DFT results

Formula & Symmetry & Functional & Result \\
\hline
cubic AlBaNi & #198 & DFT-r2SCAN & unscreened plasma energy of the conduction electrons 2.75 eV; ħω of the lowest plasmon 10.46 eV; localized surface plasmon resonance quality factor −ε$_1$/ε$_2$ at 633 nm 0.11; fraction of incident sunlight absorbed by an opaque specimen 48 %; visible transmittance T$_{vis}$ at a film thickness of 10 nm 28 %; average interband dielectric loss factor ε″ over the 800–2500 nm band 20 \\
tetragonal CaIn$_4$Mg$_2$ & #139 & DFT-r2SCAN & unscreened plasma energy of the conduction electrons 6.26 eV; lowest bare plasma energy over all polarisations 6.19 eV; ħω of the lowest plasmon 11.36 eV; localized surface plasmon resonance quality factor −ε$_1$/ε$_2$ at 633 nm 0.55; fraction of incident sunlight absorbed by an opaque specimen 25 %; visible transmittance T$_{vis}$ at a film thickness of 10 nm 17 % \\
tetragonal BaMgPt & #129 & DFT-r2SCAN & unscreened plasma energy of the conduction electrons 3.19 eV; lowest bare plasma energy over all polarisations 2.41 eV; ħω of the lowest plasmon 6.96 eV; localized surface plasmon resonance quality factor −ε$_1$/ε$_2$ at 633 nm 0.46; fraction of incident sunlight absorbed by an opaque specimen 43 %; visible transmittance T$_{vis}$ at a film thickness of 10 nm 41 % \\
Zr3SnB & Cmcm & DFT-r2SCAN & unscreened plasma energy of the conduction electrons 3.88 eV; lowest bare plasma energy over all polarisations 2.78 eV; ħω of the lowest plasmon 16.71 eV; fraction of incident sunlight absorbed by an opaque specimen 50 %; visible transmittance T$_{vis}$ at a film thickness of 10 nm 28 %; spectral width of the hyperbolic regime 0.00 eV \\
tetragonal ordered CaZn$_2$Ge$_{1.5}$Si$_{0.5}$ & #115 & DFT-r2SCAN & unscreened plasma energy of the conduction electrons 4.96 eV; lowest bare plasma energy over all polarisations 1.67 eV; ħω of the lowest plasmon 14.13 eV; fraction of incident sunlight absorbed by an opaque specimen 45 %; visible transmittance T$_{vis}$ at a film thickness of 10 nm 19 %; spectral width of the hyperbolic regime 0.54 eV \\
cubic Al$_{12}$InMg$_{16}$ & #217 & DFT-r2SCAN & unscreened plasma energy of the conduction electrons 4.39 eV; ħω of the lowest plasmon 12.86 eV; localized surface plasmon resonance quality factor −ε$_1$/ε$_2$ at 633 nm 1.6; fraction of incident sunlight absorbed by an opaque specimen 16 %; visible transmittance T$_{vis}$ at a film thickness of 10 nm 12 %; average interband dielectric loss factor ε″ over the 800–2500 nm band 98 \\
orthorhombic Cu$_3$Zr & #59 & DFT-r2SCAN & unscreened plasma energy of the conduction electrons 4.17 eV; lowest bare plasma energy over all polarisations 3.45 eV; ħω of the lowest plasmon 14.19 eV; fraction of incident sunlight absorbed by an opaque specimen 44 %; visible transmittance T$_{vis}$ at a film thickness of 10 nm 26 %; spectral width of the hyperbolic regime 0.00 eV \\
hexagonal AsGe$_2$Rh$_3$Sc$_3$ & #189 & DFT-r2SCAN & unscreened plasma energy of the conduction electrons 3.64 eV; lowest bare plasma energy over all polarisations 1.71 eV; ħω of the lowest plasmon 17.55 eV; fraction of incident sunlight absorbed by an opaque specimen 48 %; visible transmittance T$_{vis}$ at a film thickness of 10 nm 29 %; spectral width of the hyperbolic regime 0.00 eV \\
tetragonal As$_4$Ca$_2$PdRh$_3$ & #115 & DFT-r2SCAN & unscreened plasma energy of the conduction electrons 4.18 eV; lowest bare plasma energy over all polarisations 2.94 eV; ħω of the lowest plasmon 17.16 eV; localized surface plasmon resonance quality factor −ε$_1$/ε$_2$ at 633 nm 0.56; fraction of incident sunlight absorbed by an opaque specimen 41 %; visible transmittance T$_{vis}$ at a film thickness of 10 nm 44 % \\
trigonal C$_2$S$_2$YZr$_3$ & #156 & DFT-r2SCAN & unscreened plasma energy of the conduction electrons 3.22 eV; lowest bare plasma energy over all polarisations 1.47 eV; ħω of the lowest plasmon 19.16 eV; fraction of incident sunlight absorbed by an opaque specimen 53 %; visible transmittance T$_{vis}$ at a film thickness of 10 nm 43 %; spectral width of the hyperbolic regime 0.15 eV \\
monoclinic Au$_6$Ga$_2$Y & #12 & DFT-r2SCAN & unscreened plasma energy of the conduction electrons 5.51 eV; lowest bare plasma energy over all polarisations 5.12 eV; ħω of the lowest plasmon 10.51 eV; localized surface plasmon resonance quality factor −ε$_1$/ε$_2$ at 633 nm 0.67; fraction of incident sunlight absorbed by an opaque specimen 29 %; visible transmittance T$_{vis}$ at a film thickness of 10 nm 24 % \\
tetragonal Ca$_2$GaRh$_4$Sn$_3$ & #115 & DFT-r2SCAN & unscreened plasma energy of the conduction electrons 4.07 eV; lowest bare plasma energy over all polarisations 3.46 eV; ħω of the lowest plasmon 12.42 eV; localized surface plasmon resonance quality factor −ε$_1$/ε$_2$ at 633 nm 0.55; fraction of incident sunlight absorbed by an opaque specimen 36 %; visible transmittance T$_{vis}$ at a film thickness of 10 nm 33 % \\
rhombohedral CuGaNiSr & #160 & DFT-r2SCAN & unscreened plasma energy of the conduction electrons 5.57 eV; lowest bare plasma energy over all polarisations 2.70 eV; ħω of the lowest plasmon 5.66 eV; localized surface plasmon resonance quality factor −ε$_1$/ε$_2$ at 633 nm 0.41; fraction of incident sunlight absorbed by an opaque specimen 38 %; visible transmittance T$_{vis}$ at a film thickness of 10 nm 43 % \\
ScHf2Cu4Si4 & Immm & DFT-r2SCAN & unscreened plasma energy of the conduction electrons 3.39 eV; lowest bare plasma energy over all polarisations 2.63 eV; ħω of the lowest plasmon 17.49 eV; fraction of incident sunlight absorbed by an opaque specimen 49 %; visible transmittance T$_{vis}$ at a film thickness of 10 nm 21 %; spectral width of the hyperbolic regime 0.00 eV \\
rhombohedral AlCuGaLa & #160 & DFT-r2SCAN & unscreened plasma energy of the conduction electrons 4.28 eV; lowest bare plasma energy over all polarisations 3.10 eV; ħω of the lowest plasmon 12.88 eV; fraction of incident sunlight absorbed by an opaque specimen 47 %; visible transmittance T$_{vis}$ at a film thickness of 10 nm 31 %; spectral width of the hyperbolic regime 0.00 eV \\
cubic FeNi & #227 & DFT-r2SCAN & unscreened plasma energy of the conduction electrons 6.75 eV; ħω of the lowest plasmon 6.79 eV; localized surface plasmon resonance quality factor −ε$_1$/ε$_2$ at 633 nm 0.17; fraction of incident sunlight absorbed by an opaque specimen 32 %; visible transmittance T$_{vis}$ at a film thickness of 10 nm 19 %; average interband dielectric loss factor ε″ over the 800–2500 nm band 25 \\
tetragonal BaGeIn$_2$Pt & #107 & DFT-r2SCAN & unscreened plasma energy of the conduction electrons 4.91 eV; lowest bare plasma energy over all polarisations 4.79 eV; ħω of the lowest plasmon 11.73 eV; fraction of incident sunlight absorbed by an opaque specimen 43 %; visible transmittance T$_{vis}$ at a film thickness of 10 nm 23 %; spectral width of the hyperbolic regime 0.00 eV \\
monoclinic Ga$_4$In$_5$ & #12 & DFT-r2SCAN & unscreened plasma energy of the conduction electrons 7.14 eV; lowest bare plasma energy over all polarisations 6.05 eV; ħω of the lowest plasmon 11.85 eV; localized surface plasmon resonance quality factor −ε$_1$/ε$_2$ at 633 nm 1.5; fraction of incident sunlight absorbed by an opaque specimen 14 %; visible transmittance T$_{vis}$ at a film thickness of 10 nm 11 % \\
Ca3AgAl3 & C2/m & DFT-r2SCAN & unscreened plasma energy of the conduction electrons 3.16 eV; lowest bare plasma energy over all polarisations 2.47 eV; ħω of the lowest plasmon 11.50 eV; localized surface plasmon resonance quality factor −ε$_1$/ε$_2$ at 633 nm 0.57; fraction of incident sunlight absorbed by an opaque specimen 37 %; visible transmittance T$_{vis}$ at a film thickness of 10 nm 35 % \\
hexagonal BNi$_4$Y & #191 & DFT-r2SCAN & unscreened plasma energy of the conduction electrons 3.65 eV; lowest bare plasma energy over all polarisations 2.85 eV; ħω of the lowest plasmon 12.03 eV; localized surface plasmon resonance quality factor −ε$_1$/ε$_2$ at 633 nm 0.26; fraction of incident sunlight absorbed by an opaque specimen 37 %; visible transmittance T$_{vis}$ at a film thickness of 10 nm 21 % \\
orthorhombic LiN$_2$PtSr$_2$ & #47 & DFT-r2SCAN & unscreened plasma energy of the conduction electrons 3.77 eV; lowest bare plasma energy over all polarisations 0.49 eV; ħω of the lowest plasmon 11.15 eV; threshold photon energy ħω_ib for interband absorption 1.27 eV; fraction of incident sunlight absorbed by an opaque specimen 61 % \\
orthorhombic NiPdY$_2$ & #26 & DFT-r2SCAN & unscreened plasma energy of the conduction electrons 3.61 eV; lowest bare plasma energy over all polarisations 2.90 eV; ħω of the lowest plasmon 12.17 eV; localized surface plasmon resonance quality factor −ε$_1$/ε$_2$ at 633 nm 0.15; fraction of incident sunlight absorbed by an opaque specimen 41 %; visible transmittance T$_{vis}$ at a film thickness of 10 nm 27 % \\
orthorhombic CuGa$_5$ & #65 & DFT-r2SCAN & unscreened plasma energy of the conduction electrons 8.99 eV; lowest bare plasma energy over all polarisations 7.65 eV; ħω of the lowest plasmon 13.81 eV; localized surface plasmon resonance quality factor −ε$_1$/ε$_2$ at 633 nm 1.3; fraction of incident sunlight absorbed by an opaque specimen 15 %; visible transmittance T$_{vis}$ at a film thickness of 10 nm 11 % \\
CaMgPdGa2 & Imm2 & DFT-r2SCAN & unscreened plasma energy of the conduction electrons 5.83 eV; lowest bare plasma energy over all polarisations 5.40 eV; ħω of the lowest plasmon 12.22 eV; localized surface plasmon resonance quality factor −ε$_1$/ε$_2$ at 633 nm 0.65; fraction of incident sunlight absorbed by an opaque specimen 33 %; visible transmittance T$_{vis}$ at a film thickness of 10 nm 30 % \\
cubic AgLa$_2$Ru & #225 & DFT-r2SCAN & unscreened plasma energy of the conduction electrons 4.52 eV; ħω of the lowest plasmon 10.24 eV; localized surface plasmon resonance quality factor −ε$_1$/ε$_2$ at 633 nm 0.03; fraction of incident sunlight absorbed by an opaque specimen 42 %; visible transmittance T$_{vis}$ at a film thickness of 10 nm 22 %; average interband dielectric loss factor ε″ over the 800–2500 nm band 29 \\
tetragonal MgSc$_2$Y$_3$ & #123 & DFT-r2SCAN & unscreened plasma energy of the conduction electrons 2.27 eV; lowest bare plasma energy over all polarisations 1.67 eV; ħω of the lowest plasmon 12.11 eV; fraction of incident sunlight absorbed by an opaque specimen 45 %; visible transmittance T$_{vis}$ at a film thickness of 10 nm 29 %; spectral width of the hyperbolic regime 0.00 eV \\
Sr3Ag2Zn9 & Immm & DFT-r2SCAN & unscreened plasma energy of the conduction electrons 4.26 eV; lowest bare plasma energy over all polarisations 3.90 eV; ħω of the lowest plasmon 10.68 eV; localized surface plasmon resonance quality factor −ε$_1$/ε$_2$ at 633 nm 1.0; fraction of incident sunlight absorbed by an opaque specimen 29 %; visible transmittance T$_{vis}$ at a film thickness of 10 nm 29 % \\
BiTi4N2S & P-6m2 & DFT-r2SCAN & unscreened plasma energy of the conduction electrons 4.29 eV; lowest bare plasma energy over all polarisations 3.35 eV; ħω of the lowest plasmon 17.85 eV; localized surface plasmon resonance quality factor −ε$_1$/ε$_2$ at 633 nm 0.13; fraction of incident sunlight absorbed by an opaque specimen 41 %; visible transmittance T$_{vis}$ at a film thickness of 10 nm 27 % \\
tetragonal Co$_2$LaPSi & #107 & DFT-r2SCAN & unscreened plasma energy of the conduction electrons 4.04 eV; lowest bare plasma energy over all polarisations 3.58 eV; ħω of the lowest plasmon 15.83 eV; fraction of incident sunlight absorbed by an opaque specimen 52 %; visible transmittance T$_{vis}$ at a film thickness of 10 nm 35 %; spectral width of the hyperbolic regime 0.00 eV \\
rhombohedral GaPd$_2$Sc$_4$ & #166 & DFT-r2SCAN & unscreened plasma energy of the conduction electrons 3.00 eV; lowest bare plasma energy over all polarisations 2.63 eV; ħω of the lowest plasmon 12.85 eV; localized surface plasmon resonance quality factor −ε$_1$/ε$_2$ at 633 nm 0.21; fraction of incident sunlight absorbed by an opaque specimen 46 %; visible transmittance T$_{vis}$ at a film thickness of 10 nm 39 % \\
tetragonal CaLaPd$_5$Sb$_2$ & #123 & DFT-r2SCAN & unscreened plasma energy of the conduction electrons 3.66 eV; lowest bare plasma energy over all polarisations 3.50 eV; ħω of the lowest plasmon 11.08 eV; localized surface plasmon resonance quality factor −ε$_1$/ε$_2$ at 633 nm 0.18; fraction of incident sunlight absorbed by an opaque specimen 42 %; visible transmittance T$_{vis}$ at a film thickness of 10 nm 30 % \\
orthorhombic C$_5$La$_4$ & #55 & DFT-r2SCAN & unscreened plasma energy of the conduction electrons 2.69 eV; lowest bare plasma energy over all polarisations 2.21 eV; ħω of the lowest plasmon 10.91 eV; fraction of incident sunlight absorbed by an opaque specimen 58 %; visible transmittance T$_{vis}$ at a film thickness of 10 nm 49 %; spectral width of the hyperbolic regime 0.00 eV \\